DFT results

Task: estimate the r²SCANh result for tausonite (strontium titanate).
Answer: unit cell volume (Z = 1) 59.15 Å³

Task: estimate the WC result for Li2CuBi (Fm-3m).
Answer: cell volume 267.9 Å³, number of formula units Z 4 and volume per atom 16.75 Å³